* BaSiP2 (C2/c): AMSET without the carriers' screening of phonons (r2SCAN's bands fitted to HSE06's, with spin-orbit coupling) p-type carrier mobility at 600 K computed with AMSET 1 cm²/(V s), (S²σ)_max for hole doping (AMSET, T = 600 K) 4.0 μW/(cm K²), p-type Seebeck coefficient S (10¹⁹ cm⁻³, 600 K, AMSET) 556 μV/K, dimensionless figure of merit at 600 K, optimized over hole concentration, for an assumed phonon thermal conductivity 0.21, AMSET hole mobility along the second-best axis at 600 K 1 cm²/(V s), 1/τ_POP (holes, pure crystal, 600 K) 594.4 per ps
* hexagonal Sc2O2S(0001)/chalcopyrite AgInTe2(110) heterojunction: r2SCAN+rVV10 with HSE06 band edges valence-band edge of Sc2O2S above that of AgInTe2 -1.13 eV, conduction-band edge of Sc2O2S above that of AgInTe2 1.32 eV
* Ti5Pd3 (P4/mmm), neutral palladium vacancy (VPd) (site 2 of 2), supercell of 32 atoms: r2SCAN meta-GGA average outward displacement of the defect's nearest neighbors -0.025 angstrom, maximum displacement of a host atom from its unrelaxed position 0.206 angstrom
* SrMgS2O8 (R-3), +3% biaxial strain in the (0001) plane: HISS (remark: without LO-TO splitting) highest optical phonon frequency at Γ 1242 1/cm
* non-crystalline zirconium hafnium aluminum oxide (Zr0.4Hf0.32Al0.28O1.86): r2SCAN+rVV10 (remark: a learned potential made the glass) mass density 6.392 g/cc, E-modulus 146.974 GPa, avg. CN of cations 5.995, mean nearest-neighbour bond distance 2.058 angstrom, formation energy -3.566 eV/atom
* ZnSb2O4 (P42/mbc), oxygen vacancy (VO), lattice site 8h, frac. coords 0.14 0.4 0, in the growth limit where the defect forms most readily: r2SCAN with HSE06 band edges (remark: further charges may be stable) formation energy with the Fermi level at midgap 1.01 eV
* tetragonal CoPt(101)/D0a Cu3Al(100) stack: r2SCAN+rVV10 interfacial work of separation 3.97 J/m2, smallest cross-interface atomic separation 2.55 angstrom, contact potential 0.33 eV
* Cd4Zn6TeS3Se6 (Pm): HSE06 hybrid DFT calculated Eg 1.83 eV